Ag1 Al3 Ni1 [R3m, #160] by MACE-MPA-0 (machine-learned potential) => unit cell volume (hexagonal axes) 230.3 Å³, number of formula units Z 3
half-Heusler CuCdSb by r²SCAN => unit cell volume (12 atoms) 251.3 Å³
Al1 Cu2 Ga3 La2 Pt8 [Pm, #6] by GGA-PBEsol => unit cell volume (16 atoms) 272.3 Å³
Bi2 Mo4 O16 Ra1 [C2/c, #15] by r²SCAN+rVV10 => unit cell volume 1328 Å³, number of atoms in the cell 92
Al1 As3 Bi3 In5 [P3m1, #156] by GGA-PBEsol => unit cell volume (12 atoms) 382.5 Å³, volume per atom 31.87 Å³
Sr5YSe6 [C2/m] by r²SCAN+rVV10 => unit cell volume 692.4 Å³, number of atoms in the cell 24, volume per atom 28.85 Å³
As1 Bi1 Na6 [P-6m2, #187] by GGA-PBE => unit cell volume 228.0 Å³, number of formula units Z 1
PdPtAl3 [P3m1] by r²SCAN => unit cell volume (5 atoms) 79.60 Å³
Sb1 Se1 Te1 Tl1 [R3m, #160] by r²SCAN+rVV10 => unit cell volume (hexagonal axes, Z = 3) 370.1 Å³
Ag1 Cu1 Mg1 [Imma, #74] by PET-OMAD-S (machine-learned potential) => unit cell volume 195.2 Å³, number of formula units Z 4, volume per atom 16.27 Å³
WPtAu [P4/nmm] by GGA-PBEsol => unit cell volume 95.22 Å³, number of formula units Z 2, volume per atom 15.87 Å³
Al4TaNb3O16 [Immm] by MACE-MPA-0 (machine-learned potential) => unit cell volume 512.6 Å³, number of formula units Z 2
Be1 Mg3 Se4 [I-42m, #121] by r²SCAN+rVV10 => unit cell volume (Z = 2) 376.5 Å³
Ca1 O4 Ti2 [Cmcm, #63] by GGA-PBEsol => unit cell volume 295.0 Å³, number of formula units Z 4
Al1 B1 In1 P3 [Pmn21, #31] by PET-OMAD-S (machine-learned potential) => unit cell volume 220.3 Å³, number of atoms in the cell 12
InGaO3 [R3c] by GGA-PBEsol => unit cell volume (hexagonal axes) 330.9 Å³, number of formula units Z 6
Al3 Fe3 Mn2 [Immm, #71] by r²SCAN => unit cell volume (Z = 2) 178.5 Å³
K1 Nb1 S3 [Amm2, #38] by r²SCAN (remark: doubtful: it relaxed to a cell whose proportions differ from the given one's by over 8%) => unit cell volume (10 atoms) 249.6 Å³
sodium metatantalate [R-3c, #167] by r²SCAN+rVV10 => unit cell volume (hexagonal axes) 351.6 Å³, number of formula units Z 6
gallium monosulfide [Pnnm, #58] by GGA-PBEsol => unit cell volume 160.4 Å³, number of atoms in the cell 8
Bi3 Cl1 O4 [C2/c, #15] by HSE06+D3 => unit cell volume 579.5 Å³, number of formula units Z 4
Cu2 Ge1 S3 Te1 Zn1 [Aem2, #39] by PET-OMat-S (machine-learned potential) => unit cell volume (32 atoms) 673.6 Å³
K2NaBP2 [C2/m] by HSE06+D3 => unit cell volume 606.2 Å³, number of atoms in the cell 24
Au1 Ca2 N1 [Cmcm, #63] by r²SCAN => unit cell volume (16 atoms) 314.6 Å³, volume per atom 19.66 Å³
titanium orthosilicate [P63mc, #186] by MACE-MPA-0 (machine-learned potential) => unit cell volume (12 atoms) 250.1 Å³
O3 Pa1 Rb1 [Fd-3m, #227] by r²SCAN+rVV10 => unit cell volume (80 atoms) 1524 Å³
Co [Fm-3m] by r²SCAN => unit cell volume 43.35 Å³, number of atoms in the cell 4
C4 Ta1 Ti3 [Cmmm, #65] by HISS => unit cell volume 162.4 Å³, number of formula units Z 2, volume per atom 10.15 Å³
lanthanum fluoroselenide [P-6m2, #187] by PET-MAD-S 1.6 (machine-learned potential) => unit cell volume 64.20 Å³, number of formula units Z 1
Al3 Hf1 Ir4 [P4/mmm, #123] by r²SCAN => unit cell volume 116.0 Å³, number of atoms in the cell 8, volume per atom 14.50 Å³
La1 O6 Pt1 Sb1 [P312, #149] by r²SCAN => unit cell volume (9 atoms) 125.6 Å³
germanium(IV) oxide [P21/c, #14] by GGA-PBEsol => unit cell volume 363.9 Å³, number of atoms in the cell 24